r²SCAN run on La4GaCBi (space group Cmcm) finished: interband ε2 (0.5 eV) = 33, interband ε2 (0.75 eV) = 28, interband ε2 (1 eV) = 20, interband ε2 (1.25 eV) = 19, interband ε2 (1.5 eV) = 15, interband ε2 (2 eV) = 15
r²SCAN run on hexagonal SmPdCd (space group P-62m) finished: interband ε2 (3 eV) = 11, interband ε2 (5 eV) = 6.0
r²SCAN run on orthorhombic YRhPt (space group Imma) finished: interband ε2 (3 eV) = 15, interband ε2 (5 eV) = 6.2
r²SCAN run on ScMnFeSi2 (space group I-4m2) finished: interband ε2 (3 eV) = 12, interband ε2 (5 eV) = 9.5
r²SCAN+rVV10 run on monoclinic WTeSe (space group C2/m) finished: interband ε2 (0.5 eV) = 8.4, interband ε2 (0.75 eV) = 16, interband ε2 (1 eV) = 10, interband ε2 (1.25 eV) = 7.8, interband ε2 (1.5 eV) = 6.0, interband ε2 (2 eV) = 7.1
r²SCAN run on orthorhombic Pr2AuP3 (space group Pnma) finished: interband ε2 (3 eV) = 15, interband ε2 (5 eV) = 9.4
r²SCAN run on L12 HfIr3 finished: interband ε2 (3 eV) = 24, interband ε2 (5 eV) = 16
r²SCAN+rVV10 run on rock salt tin selenide finished: interband ε2 (0.5 eV) = 21, interband ε2 (0.75 eV) = 18, interband ε2 (1 eV) = 21, interband ε2 (1.25 eV) = 25, interband ε2 (1.5 eV) = 30, interband ε2 (2 eV) = 41
r²SCAN run on rhombohedral Sc2AgZn16 (space group R3m) finished: interband ε2 (3 eV) = 24, interband ε2 (5 eV) = 5.0
r²SCAN run on rhombohedral NiRh4Ge2 (space group R-3m) finished: interband ε2 (0.5 eV) = 41, interband ε2 (0.75 eV) = 52, interband ε2 (1 eV) = 48, interband ε2 (1.25 eV) = 35, interband ε2 (1.5 eV) = 29, interband ε2 (2 eV) = 21
r²SCAN run on orthorhombic HfCu2Ga3 (space group Cmmm) finished: interband ε2 (3 eV) = 17, interband ε2 (5 eV) = 8.9
r²SCAN run on orthorhombic Sc5HfAu6 (space group Immm) finished: interband ε2 (0.5 eV) = 71, interband ε2 (0.75 eV) = 34, interband ε2 (1 eV) = 18, interband ε2 (1.25 eV) = 10, interband ε2 (1.5 eV) = 8.4, interband ε2 (2 eV) = 7.5
r²SCAN run on Ca2Rh3PdAs4 (space group P-4m2) finished: interband ε2 (3 eV) = 6.5, interband ε2 (5 eV) = 7.2
r²SCAN+rVV10 run on tetragonal Ga2GeTe4 (space group I-42m) finished: interband ε2 (0.5 eV) = 0.00, interband ε2 (0.75 eV) = 0.04, interband ε2 (1 eV) = 8.7, interband ε2 (1.25 eV) = 6.8, interband ε2 (1.5 eV) = 4.3, interband ε2 (2 eV) = 7.1
r²SCAN run on orthorhombic Mg6ZnBi (space group Amm2) finished: interband ε2 (0.5 eV) = 129, interband ε2 (0.75 eV) = 106, interband ε2 (1 eV) = 78, interband ε2 (1.25 eV) = 55, interband ε2 (1.5 eV) = 40, interband ε2 (2 eV) = 28
r²SCAN run on Nb14RuPd (space group Cmmm) finished: interband ε2 (0.5 eV) = 146, interband ε2 (0.75 eV) = 81, interband ε2 (1 eV) = 52, interband ε2 (1.25 eV) = 41, interband ε2 (1.5 eV) = 35, interband ε2 (2 eV) = 27
r²SCAN run on tetragonal SrMg8Ag4 (space group I4/mmm) finished: interband ε2 (0.5 eV) = 123, interband ε2 (0.75 eV) = 61, interband ε2 (1 eV) = 31, interband ε2 (1.25 eV) = 17, interband ε2 (1.5 eV) = 12, interband ε2 (2 eV) = 7.8
r²SCAN run on TiRh4Zn2Si (space group P4/mmm) finished: interband ε2 (0.5 eV) = 14, interband ε2 (0.75 eV) = 20, interband ε2 (1 eV) = 21, interband ε2 (1.25 eV) = 20, interband ε2 (1.5 eV) = 21, interband ε2 (2 eV) = 20
r²SCAN run on orthorhombic Y12Cu5Al (space group Immm) finished: interband ε2 (0.5 eV) = 76, interband ε2 (0.75 eV) = 53, interband ε2 (1 eV) = 36, interband ε2 (1.25 eV) = 32, interband ε2 (1.5 eV) = 24, interband ε2 (2 eV) = 15
r²SCAN+rVV10 run on CrCl2F4 (space group C2/m) finished: interband ε2 (3 eV) = 1.6, interband ε2 (5 eV) = 0.68
r²SCAN run on orthorhombic Nb12Pt3In (space group Pmmm) finished: interband ε2 (3 eV) = 17, interband ε2 (5 eV) = 11
r²SCAN run on orthorhombic TaNb2Mo2 (space group Cmcm) finished: interband ε2 (0.5 eV) = 81, interband ε2 (0.75 eV) = 40, interband ε2 (1 eV) = 24, interband ε2 (1.25 eV) = 22, interband ε2 (1.5 eV) = 26, interband ε2 (2 eV) = 23
r²SCAN run on Cu2Si (space group P-62m) finished: interband ε2 (3 eV) = 18, interband ε2 (5 eV) = 7.5
r²SCAN run on tetragonal Sr3Au2In (space group P4/mmm) finished: interband ε2 (3 eV) = 7.5, interband ε2 (5 eV) = 4.0